{"formula": "MnGa₄", "sg": "Im-3m", "xc": "DFT-r2SCAN", "strongest Raman line efficiency [×10⁻⁹ per cm per sr]": 0, "total Raman efficiency [×10⁻⁹ per cm per sr]": 0}